DFT results

film of TaRu on AlGaN$_2$ (10$\bar{1}$0) by DFT (r2SCAN) => interfacial energy 1.26 J/m^2